Calculated properties

r2SCAN with spin-orbit coupling predicts that Nb2CuTe4 (Pm) has a r2SCAN mean spin splitting at EF of 33 meV.